DFT results

Calculations on ScPdGa (space group P-6m2, No. 187) with DFT (LDA) yield a unit cell volume (3 atoms) of 48.99 Å³.
Calculations on 6R-tantalum diselenide (space group R3m, No. 160) with optB86b-vdW yield a volume of the conventional unit cell (hexagonal axes) of 393.7 Å³, a number of atoms in the cell of 18 and a volume per atom of 21.87 Å³.